With r²SCAN, we obtain for a P-on-Si substitution next to a P-on-Si substitution in zircon-type ZrSiO4 (remark: some electrons of P_Si–P_Si(-4) may be the host's own; P_Si–P_Si(-4) may not be converged) a metastable transition level ε(−3/−4) measured from the VBM of 5.28 eV.

Calculations on a Ga-on-Mg substitution next to H at an interstitial site in MgO with HSE yield a metastable transition level ε(+2/+1) measured from the VBM of 4.61 eV, a metastable transition level ε(+2/+1) measured down from the CBM of 1.93 eV, a metastable transition level ε(+1/0) measured from the VBM of 3.63 eV, a metastable transition level ε(+1/0) measured down from the CBM of 2.92 eV, a metastable transition level ε(0/−1) measured from the VBM of 6.48 eV and a metastable transition level ε(0/−1) measured down from the CBM of 0.06 eV.

With r²SCAN, we obtain for a Ga-on-Si substitution next to H at an interstitial site in zincblende Si0.5Ge0.5 (ordered alloy) a metastable transition level ε(−1/−2) measured from the VBM of 0.39 eV.

With r²SCAN, we obtain for a Sr-on-La substitution next to a Sr-on-La substitution in A-type La2O3 a metastable transition level ε(−1/−2) measured from the VBM of 0.11 eV.

With HSE, we obtain for a vacant Ga site next to a vacant P site in GaP a metastable transition level ε(0/−1) measured from the VBM of 1.18 eV, a metastable transition level ε(0/−1) measured down from the CBM of 1.05 eV, a metastable transition level ε(−1/−2) measured from the VBM of 0.81 eV and a metastable transition level ε(−1/−2) measured down from the CBM of 1.43 eV.

Calculations on a Li-on-Ga substitution next to a vacant O site in β-Ga2O3 with HSE yield a metastable transition level ε(−1/−2) measured from the VBM of 2.89 eV and a metastable transition level ε(−1/−2) measured down from the CBM of 1.30 eV.

Calculations on an O-on-N substitution next to O at an interstitial site in beta-Si3N4 with HSE yield a metastable transition level ε(−2/−3) measured from the VBM of 4.67 eV and a metastable transition level ε(−2/−3) measured down from the CBM of 1.10 eV.

With HSE, we obtain for an Al-on-Hf substitution next to a W-on-Hf substitution in ordered Hf0.5Zr0.5O2 in #7 (ordered alloy) a metastable transition level ε(−2/−3) measured from the VBM of 5.16 eV and a metastable transition level ε(−2/−3) measured down from the CBM of 0.43 eV.

With r²SCAN, we obtain for a substitutional Mg impurity next to a native C interstitial in diamond (C) (remark: Mg_C–C_i(+1) has rearranged away from the named sites; Mg_C–C_i(0) has rearranged away from the named sites) a metastable transition level ε(+1/0) measured from the VBM of 2.54 eV.

Calculations on a Zr-on-Hf substitution next to a vacant Hf site in monoclinic HfO2 with HSE (remark: the host may rearrange around Zr_Hf–v_Hf(-1)) yield a metastable transition level ε(−1/−2) measured from the VBM of 2.16 eV and a metastable transition level ε(−1/−2) measured down from the CBM of 3.53 eV.

Calculations on a S-on-As substitution next to a vacant As site in CuAu-type In0.5Ga0.5As (ordered alloy) with HSE yield a metastable transition level ε(+1/0) measured from the VBM of 0.50 eV and a metastable transition level ε(+1/0) measured down from the CBM of 0.13 eV.

Calculations on a Cl-on-Te substitution next to a vacant Te site in ZnTe with HSE (remark: Cl_Te–v_Te(0) can rearrange into a lower defect; the host may rearrange around Cl_Te–v_Te(0); the host may rearrange around Cl_Te–v_Te(-1)) yield a metastable transition level ε(0/−1) measured from the VBM of 1.13 eV and a metastable transition level ε(0/−1) measured down from the CBM of 1.11 eV.

With HSE, we obtain for a C-on-O substitution next to a Mg-on-In substitution in bixbyite In2O3 (remark: C_O–Mg_In(+3) has rearranged away from the named sites) a metastable transition level ε(+4/+3) measured from the VBM of 1.62 eV and a metastable transition level ε(+4/+3) measured down from the CBM of 0.98 eV.

With PBE0, we obtain for Y on Ca's site in CaF2 in Fm-3m a metastable transition level ε(+1/0) measured from the VBM of 9.28 eV.

Calculations on H at an interstitial site next to a native N interstitial in AlN with HSE yield a metastable transition level ε(0/−1) measured from the VBM of 5.46 eV, a metastable transition level ε(0/−1) measured down from the CBM of 0.14 eV, a metastable transition level ε(−1/−2) measured from the VBM of 3.38 eV and a metastable transition level ε(−1/−2) measured down from the CBM of 2.22 eV.